Simulation summary

Compound; Symmetry; Theory; Result
La5CoPb3; P63/mcm, hexagonal; DFT-r2SCAN; "minimum lanthanum–cobalt bond distance d_min 2.88 angstrom; minimum lanthanum–lead bond distance d_min 3.39 angstrom"
TiMoMn4; F-43m; DFT-r2SCAN; "Mn–Mn nearest-neighbor distance 2.45 angstrom; minimum molybdenum–manganese bond distance d_min 2.88 angstrom; minimum titanium–manganese bond distance d_min 2.88 angstrom"
PbPuO4; Pbcm, orthorhombic; DFT-r2SCAN; "minimum plutonium–oxygen bond distance d_min 1.85 angstrom; minimum lead–oxygen bond distance d_min 2.45 angstrom"
LiPb2SbS4; Imma, orthorhombic; DFT-r2SCAN; "minimum lithium–sulfur bond distance d_min 2.70 angstrom; minimum antimony–sulfur bond distance d_min 2.74 angstrom; minimum lead–sulfur bond distance d_min 2.93 angstrom"
Sc3HfCo4; Pmmm, orthorhombic; DFT-r2SCAN; "minimum hafnium–cobalt bond distance d_min 2.68 angstrom; minimum scandium–cobalt bond distance d_min 2.70 angstrom"
La2Pd6Al; R-3m, rhombohedral; DFT-r2SCAN; "minimum palladium–aluminum bond distance d_min 2.48 angstrom; minimum lanthanum–palladium bond distance d_min 2.97 angstrom"
Sc6SiSe2S3; C2/m, monoclinic; DFT-r2SCAN; "minimum scandium–sulfur bond distance d_min 2.60 angstrom; minimum scandium–silicon bond distance d_min 2.62 angstrom; minimum scandium–selenium bond distance d_min 2.74 angstrom"
Ni3Cu; C2/m, monoclinic; DFT-r2SCAN; "Ni–Ni nearest-neighbor distance 2.45 angstrom; Cu–Cu nearest-neighbor distance 2.47 angstrom"